Calculations on FeCoIr (I4mm) with r2SCAN yield a states at the Fermi level per eV per atom of its element (Fe 3d) of 0.26, a states at the Fermi level per eV per atom of its element (Co 3d) of 0.55 and a states at the Fermi level per eV per atom of its element (Ir 5d) of 0.56. With r2SCAN, we obtain for Zr2Si2SeS (P4mm) a states at the Fermi level per eV per atom of its element (Zr 4d) of 0.19, a states at the Fermi level per eV per atom of its element (Si 3p) of 0.042, a states at the Fermi level per eV per atom of its element (Se 4p) of 0.032 and a states at the Fermi level per eV per atom of its element (S 3p) of 0.040. With r2SCAN, we obtain for Ta5Nb4Pd2 (C2/m) a states at the Fermi level per eV per atom of its element (Ta 5d) of 0.67, a states at the Fermi level per eV per atom of its element (Nb 4d) of 0.75 and a states at the Fermi level per eV per atom of its element (Pd 4d) of 0.26. With r2SCAN, we obtain for Sc2AgGa3 (P3m1) a states at the Fermi level per eV per atom of its element (Sc 3d) of 0.41, a states at the Fermi level per eV per atom of its element (Ag 4d) of 0.039, a states at the Fermi level per eV per atom of its element (Ga 4s) of 0.017 and a states at the Fermi level per eV per atom of its element (Ga 4p) of 0.11. Calculations on Pd6BAs2 (P21/c) with r2SCAN yield a states at the Fermi level per eV per atom of its element (Pd 4d) of 0.27, a states at the Fermi level per eV per atom of its element (B 2p) of 0.19, a states at the Fermi level per eV per atom of its element (As 4s) of 0.11 and a states at the Fermi level per eV per atom of its element (As 4p) of 0.46. Calculations on Y3AlC (Pm-3m) with r2SCAN yield a states at the Fermi level per eV per atom of its element (Y 4d) of 0.13, a states at the Fermi level per eV per atom of its element (Al 3p) of 0.059 and a states at the Fermi level per eV per atom of its element (C 2p) of 0.011. Calculations on ScZrMnCo3 (R3m) with r2SCAN yield a states at the Fermi level per eV per atom of its element (Sc 3d) of 0.49, a states at the Fermi level per eV per atom of its element (Zr 4d) of 0.47, a states at the Fermi level per eV per atom of its element (Mn 3d) of 0.55 and a states at the Fermi level per eV per atom of its element (Co 3d) of 0.63. Calculations on Hf4Zn (I4/mmm) with r2SCAN yield a states at the Fermi level per eV per atom of its element (Hf 5d) of 1.06 and a states at the Fermi level per eV per atom of its element (Zn 3d) of 0.017. With r2SCAN, we obtain for Pd2Pt3Ga2 (C2/m) a states at the Fermi level per eV per atom of its element (Pd 4d) of 0.31, a states at the Fermi level per eV per atom of its element (Pt 5d) of 0.48, a states at the Fermi level per eV per atom of its element (Ga 4s) of 0.060 and a states at the Fermi level per eV per atom of its element (Ga 4p) of 0.31. With r2SCAN, we obtain for HfPt8Cu2 (C2/m) a states at the Fermi level per eV per atom of its element (Hf 5d) of 0.25, a states at the Fermi level per eV per atom of its element (Pt 5d) of 0.82 and a states at the Fermi level per eV per atom of its element (Cu 3d) of 0.18. Calculations on Mg3Ir4Ga4 (Immm) with r2SCAN yield a states at the Fermi level per eV per atom of its element (Ir 5d) of 0.33, a states at the Fermi level per eV per atom of its element (Ga 4s) of 0.061 and a states at the Fermi level per eV per atom of its element (Ga 4p) of 0.33. Calculations on BaGa2Ge2 (Cmcm) with r2SCAN yield a states at the Fermi level per eV per atom of its element (Ba 5d) of 0.068, a states at the Fermi level per eV per atom of its element (Ga 4s) of 0.014, a states at the Fermi level per eV per atom of its element (Ga 4p) of 0.11, a states at the Fermi level per eV per atom of its element (Ge 4s) of 0.019 and a states at the Fermi level per eV per atom of its element (Ge 4p) of 0.086.